Simulation summary

Compound, Space group, System, Functional, Remark, Result
R-3m MgAl2Se4(0001) on P42/mnm MnF2(100), -, -, r2SCAN+rVV10, -, work of separation 0.25 J/m^2; shortest distance across the interface 3.01 angstrom; interface dipole Δ -0.38 eV
Sr₆SeS₅, No. 12, "native S interstitial, in the growth that favours it most", r2SCAN+rVV10 with HSE06 band edges, -, midgap formation energy 1.59 eV
AgGeF₆, No. 2, -, DFT-r2SCAN, -, V/N 13 A^3/atom
LaGaOSe₂, No. 29, -, DFT-r2SCAN, without LO-TO splitting, highest Γ-point phonon frequency 488 cm^-1
hcp Ag, No. 194, -1% biaxial strain in the (11-20) plane, DFT (LDA), -, min. optical phonon freq. at Γ (imag. as negative) 71.96 cm^-1
Ca₅Si₇, No. 189, -, DFT-r2SCAN, -, absorption cross section per unit volume of a small sphere in water from 400 to 700 nm 10 μm²/μm³; absorption cross section per unit volume of a small sphere in water from 700 to 1350 nm 7.6 μm²/μm³
ScPt₃B, No. 35, -, r2SCAN with the coupling to phonons, -, γ (r2SCAN) 4.84 mJ/(mol K²)
Ba₂Pd₂In₃, No. 12, -, DFT-r2SCAN, -, V/N 28 A^3/atom
TaSbO₅, No. 15, disordered solid solution, DFT-HSE06, -, calculated bandgap energy 3.7 eV
Ca₂ZnMoN₄, No. 31, -, DFT-r2SCAN, elastically unstable, second-order elastic constant C44 52.0 GPa; second-order elastic constant C55 38.2 GPa; second-order elastic constant C66 -8.7 GPa
La3Au2As4, C2/m, -, MACE-MPA-0 (machine-learned potential), without LO-TO splitting, highest Γ-point phonon frequency 197 cm^-1
epsilon-Co₃N, -, -1% biaxial strain in the (11-20) plane, DFT-r2SCAN, -, net magnetization 0.9 μB per atom